compound, space group, system, theory, E_surf [J/m^2]
NiCu2Al6, I4/mmm, "(100) surface, no spin", DFT-r2SCAN, 1.52
Mg₃Sc, Pm-3m, (111) facet, DFT-r2SCAN, 0.94
CuInMg₂S₄, I-42m, (110) facet, DFT-r2SCAN, 0.61
D019 Ti3In, P63/mmc, (0001) surface, DFT-r2SCAN, 1.86
Co₂FeSi₆, P-3m1, (10-11) facet, DFT-r2SCAN, 1.61
Ba₂CsFGeO₄, I4/mcm, (101) facet, DFT-r2SCAN, 0.61
NiO₆Sr₂U, P2₁/c, "(001) facet, outermost layer a half-occupied layer of Sr₂O₂, subsurface 2 O", r²SCAN+U, 1.16
BaPdInGa, R3m, "(11-20) surface, 8.9 Å film", DFT-PBEsol, 0.73
FrO₂Y, P6₃/mmc, "(11-20) facet, 3.5 Å thick film", PET-MAD-S 1.6 (machine-learned potential), 0.42
SrNbIr, P4/nmm, "(100) surface, 4.5 Å film", PET-OMat-S (machine-learned potential), 1.04
H₅Li₄Ru, I4/m, (112) facet, DFT-PBEsol, 0.73
AgCu₂PS₄, I-4, (101) facet, DFT-r2SCAN, 0.31